Simulation summary

B1 ScS, compare: structure by RPBE against the same structure -> RPBE energy relative to the lower-energy structure reported for its trial 19 meV/atom